With r²SCAN, we obtain for the (130) surface of Sr2MnZrS5 in Cmc21 (ending in 2 S over S) an occupied surface-state energy referenced to the valence band top of 0.46 eV and a direction-averaged surface stress (tensile positive) of 0.0 N/m.